First-principles data

r²SCAN predicts that Y₃TlK₄O₈ [#166] has an energy above hull of 16 meV/atom, a cohesive energy of 5.08 eV/atom, a density of 4.91 g/cm³ and a formation energy with spin-orbit coupling of -2.535 eV/atom.
r²SCAN predicts that FeSm₂N₃ [#71] (remark: 4f levels left out) has an energy above hull of 0.0 meV/atom, a density of 8.18 g/cm³ and a net moment without 4f moments of 0.00 μB per formula unit.
r²SCAN gives TmErO₂S [#156] (remark: 4f levels left out) an energy above hull of 1 meV/atom and a density of 8.49 g/cm³.
r²SCAN gives SrGe₂ [#62] an energy above hull of 16 meV/atom, a cohesive energy of 3.74 eV/atom and a density of 4.76 g/cm³.
r²SCAN+U gives VMnK₂F₆ [#225] an energy above hull of 3 meV/atom and a density of 3.44 g/cm³.
r²SCAN gives ordered CeTa₀.₅Nb₀.₅N₃ [#14] an energy above hull of 38 meV/atom, a cohesive energy of 6.58 eV/atom, a density of 8.37 g/cm³ and a formation energy with spin-orbit coupling of -1.478 eV/atom.
r²SCAN+U predicts that Y2MnCrO6 [P21/c] has an energy above hull of 9 meV/atom and a density of 5.68 g/cm³.
r²SCAN+rVV10 predicts that Hg₂AsCl₂ [#12] has an energy above hull of 0.0 meV/atom, a cohesive energy of 2.03 eV/atom, a density of 7.18 g/cm³ and a formation energy with spin-orbit coupling of -0.597 eV/atom.
r²SCAN gives Ca5Sn2P6 [Pbam] an energy above hull of 2 meV/atom, a cohesive energy of 3.88 eV/atom, a density of 3.34 g/cm³ and a formation energy with spin-orbit coupling of -1.015 eV/atom.
r²SCAN+rVV10 gives BiYSe₃ [#11] an energy above hull of 36 meV/atom, a cohesive energy of 4.28 eV/atom, a density of 5.94 g/cm³ and a formation energy with spin-orbit coupling of -1.224 eV/atom.
r²SCAN gives Rb2PmPuO6 [Fm-3m] (remark: 4f levels left out) an energy above hull of 0.0 meV/atom, a density of 6.60 g/cm³ and a net moment without 4f moments of 0.00 μB per formula unit.
r²SCAN+rVV10 predicts that CsCaPS4 [P21/m] has an energy above hull of 0.0 meV/atom, a cohesive energy of 4.06 eV/atom and a density of 2.95 g/cm³.
r²SCAN+U predicts that Ni₂NaO₄ [#7] has an energy above hull of 8 meV/atom and a density of 4.42 g/cm³.
r²SCAN+U gives ULiIBr₄ [#12] an energy above hull of 45 meV/atom and a density of 3.93 g/cm³.
r²SCAN+rVV10 gives Y₂Br₂F [#12] an energy above hull of 35 meV/atom, a cohesive energy of 4.86 eV/atom and a density of 4.55 g/cm³.
r²SCAN predicts that Pd₂Sr₃O₆ [#15] has an energy above hull of 0.0 meV/atom, a cohesive energy of 4.81 eV/atom and a density of 6.12 g/cm³.